## RbSn<sub>3</sub>As<sub>3</sub> (space group Pnma)
r2SCAN+rVV10 results
E(VB) − E(VB−1): 0.17 eV

## glassy (BaO)<sub>0.33</sub>(SiO<sub>2</sub>)<sub>0.33</sub>(ZrO<sub>2</sub>)<sub>0.242</sub>(La<sub>2</sub>O<sub>3</sub>)<sub>0.099</sub>
r2SCAN+rVV10 results
remark: a learned potential made the glass; this method failed its lab check; its conductivities tend to be low
Allen-Feldman thermal conductivity at 300 K: 0.538 W/mK
thermal diffusivity coefficient at 300 K: 0.276 mm²/s

## CoCrSe4 (space group P2/m)
r2SCAN+rVV10 results
magnetization M: 0.4 μB/atom

## BeHgCuTe<sub>3</sub> (space group Imm2)
PBEsol results
atomic volume: 26 A^3/atom

## NiFe(BO<sub>3</sub>)<sub>2</sub> (space group R-3)
r2SCAN+U results
orbital-resolved DOS at E<sub>F</sub> for Ni 3d (eV⁻¹ per Ni atom): 0.27
orbital-resolved DOS at E<sub>F</sub> for Fe 3d (eV⁻¹ per Fe atom): 0.11
orbital-resolved DOS at E<sub>F</sub> for B 2p (eV⁻¹ per B atom): 0.004
orbital-resolved DOS at E<sub>F</sub> for O 2p (eV⁻¹ per O atom): 0.22

## AlB2-type ZrB2 (space group P6/mmm)
r2SCAN+SOC results
remark: The undoped crystal's own electrons and holes change the coefficient by 10 μV/K or more up to 10²¹ per cm³ at 300 K, up to 10²¹ at 600 K and up to 10²¹ at 900 K, and the second set's often at heavier doping and lower temperature too. Those values, of which some even have their sign reversed, hang on the overlap, and on giving electrons and holes the same relaxation time. r2SCAN can close a real gap. HSE06 gives these bands no gap
undoped Seebeck coefficient at 300 K: -11 uV/K
undoped Seebeck coefficient at 600 K: -23 uV/K
undoped Seebeck coefficient at 900 K: -33 uV/K

## MgTaF<sub>6</sub> (space group C2/m)
r2SCAN results
calculated density: 4.57 g/cm^3

## ordered K<sub>0.5</sub>Na<sub>0.5</sub>Cl (10-14) (space group R-3m)
r2SCAN results
specific surface energy: 0.2 J m⁻²

## YScAl<sub>2</sub>N<sub>4</sub> (space group P2/m), biaxial ε<sub>∥</sub> = +3.6%, (001) plane
r2SCAN results
strain energy: 41.51 meV/atom
half-trace of the in-plane stress tensor (compression negative): 16.57 GPa

## Ho<sub>4</sub>Ni<sub>2</sub>InGe<sub>4</sub> (space group C2/m)
r2SCAN results
DOS(E<sub>F</sub>): 0.29 per eV per atom

## MgGa<sub>2</sub> (space group P6/mmm)
r2SCAN results
formation energy per atom: -0.1 eV per atom
lab value: MgGa2 (phase not stated): formation enthalpy -27.72 kJ/mol (derived from measured fusion and liquid mixing enthalpies, fusion and mixing calorimetry)

## ErBiO<sub>3</sub> (01-12) (space group R3c)
r2SCAN results
specific surface energy: 0.8 J m⁻²

## Sr3Ca3SeTeS4 (space group No. 5)
DSH results
calculated minimum direct band gap: 3.825 eV

## Ti<sub>8</sub>CN<sub>3</sub> (space group C2/m)
r2SCAN results
calculated density: 4.82 g/cm^3

## Pu<sub>3</sub>Pd<sub>4</sub> (space group R-3)
r2SCAN results
L* value: 77
colour parameter a*: 1
b*: 5

## TlBr<sub>3</sub> (space group C2/m)
r2SCAN+rVV10 results
monolayer electron affinity: 5.39 eV
out-of-plane distance between a layer's outermost nuclei: 3.21 angstrom
lattice strain on going from bulk to free-standing monolayer: 0.0 %
interlayer spacing in the crystal: 6.32 angstrom
closest atomic contact between neighboring layers: 3.83 angstrom

## CaIr2As2 (space group P3221)
HSE06 results
calculated minimum direct band gap: 0.69 eV
calculated band gap including spin-orbit coupling: 0.54 eV
calculated lowest direct bandgap including spin-orbit interaction: 0.54 eV

## TiNb<sub>14</sub>Mo (space group Cmmm)
r2SCAN results
magnetization M: 0.0 μB/atom

## Nb<sub>2</sub>RhGa<sub>3</sub> (space group P6<sub>3</sub>/mmc)
r2SCAN results
Nb 4d electron count per atom (filled states): 4.2
Nb 4d-band center vs. E<sub>F</sub> (occupied states): -1.88 eV
Rh 4d electron count per atom (filled states): 8.3
Rh 4d-band center vs. E<sub>F</sub> (occupied states): -2.96 eV
Ga 4s electron count per atom (filled states): 0.9
Ga 4s-band center vs. E<sub>F</sub> (occupied states): -7.57 eV

## AgMgGaTe3 (space group Cm)
r2SCAN+SOC results
remark: The undoped crystal's own electrons and holes change the coefficient by 10 μV/K or more up to 10¹⁸ per cm³ at 600 K and up to 10¹⁹ at 900 K, and the second set's often at heavier doping and lower temperature too. Those values, of which some even have their sign reversed, hang on the gap, and on giving electrons and holes the same relaxation time. r2SCAN usually makes a gap too narrow. HSE06 gives these bands a gap of 0.97 eV
intrinsic Seebeck coefficient along the least conductive principal axis at 300 K: -1032 uV/K
intrinsic Seebeck coefficient along the least conductive principal axis at 600 K: -580 uV/K
intrinsic Seebeck coefficient along the least conductive principal axis at 900 K: -403 uV/K

## PbCu<sub>2</sub>O<sub>2</sub> (space group C2/c)
r2SCAN results
r2SCAN-BTE κ<sub>l</sub> ∥ a at 300 K: 3.34 W/mK
lattice contribution to the thermal conductivity along b at 300 K (Boltzmann transport, r2SCAN meta-GGA): 2.54 W/mK
phonon thermal conductivity along the c axis at 300 K from r2SCAN Boltzmann transport calculations: 3.22 W/mK
cutoff MFP giving half of the total lattice thermal conductivity at 300 K by the BTE with the r2SCAN meta-GGA: 19.1 nm
r2SCAN-BTE orientationally averaged lattice thermal conductivity at 300 K in the isotopically pure limit: 2.85 W/mK
4ph scattering rate Γ<sub>4ph</sub> normalised by the total rate for heat-carrying modes at 300 K (BTE with r2SCAN force constants): 21.9 %

## Mg<sub>2</sub>TaRh<sub>5</sub>B<sub>2</sub> (space group P4/mbm)
r2SCAN results
L* value: 74
colour parameter a*: 1
b*: -2
chroma C*: 2

## WMoTe<sub>3</sub>Se (space group P-6m2)
r2SCAN+rVV10 results
E(VB) − E(VB−1): 0.03 eV

## NiRhSn<sub>2</sub> (space group Pnnm)
r2SCAN results
L* value: 78
colour parameter a*: 3
b*: 5
chroma C*: 6

## SrZr<sub>3</sub>O<sub>4</sub>F<sub>6</sub> (space group Fm-3m)
r2SCAN results
m*<sub>DOS</sub> (electrons): 23 m_e
300 K effective density of conduction-band states N<sub>C</sub>: 2.7e+21 per cm³
energy distance from the lowest conduction band to the next: 0.02 eV
hole density-of-states effective mass: 27 m_e
VB effective density of states at 300 K: 3.5e+21 per cm³
E(VB) − E(VB−1): 0.39 eV

## Ag<sub>4</sub>Cl<sub>5</sub> (space group P-1)
r2SCAN+rVV10 results
orbital-resolved DOS at E<sub>F</sub> for Ag 4d (eV⁻¹ per Ag atom): 0.56
orbital-resolved DOS at E<sub>F</sub> for Cl 3p (eV⁻¹ per Cl atom): 0.55

## BiScRuO<sub>6</sub> (space group P-31c)
r2SCAN results
bare plasma frequency ω<sub>pl</sub>: 1.51 eV
r.m.s. Fermi speed: 3.16 ×10⁵ m/s
ρ<sub>0</sub> × λ: 79.4 ×10⁻¹⁶ Ω m²
plasma frequency along the direction where it is lowest: 1.43 eV
largest principal plasma frequency: 1.55 eV
ρ × λ (best axis): 76.1 ×10⁻¹⁶ Ω m²

## Na<sub>2</sub>ZrMo<sub>3</sub>O<sub>12</sub> (space group C2/c)
r2SCAN results
size of the Zr NMR quadrupolar coupling C<sub>Q</sub>: 15.1 MHz
highest NQR transition frequency for Zr: 4.49 MHz

## PdB3 (space group P4/mmm)
r2SCAN results
formation energy per atom: 0.3 eV per atom

## YTiTaO<sub>6</sub> (space group P2<sub>1</sub>/c)
r2SCAN results
44 component of the elastic stiffness tensor in Voigt notation: 74.5 GPa
55 component of the elastic stiffness tensor in Voigt notation: 78.4 GPa
66 component of the elastic stiffness tensor in Voigt notation: 106 GPa
15 component of the elastic stiffness tensor in Voigt notation: 6.4 GPa
25 component of the elastic stiffness tensor in Voigt notation: 5.4 GPa
35 component of the elastic stiffness tensor in Voigt notation: 5.1 GPa

## NaBrF6 (space group C2/m)
r2SCAN+rVV10 results
out-of-plane distance between a layer's outermost nuclei: 2.59 angstrom
interlayer spacing in the crystal: 4.07 angstrom
closest atomic contact between neighboring layers: 2.82 angstrom

## NaAgReCl<sub>6</sub> (space group P-31c)
r2SCAN+rVV10 results
magnetization M: 0.0 μB/atom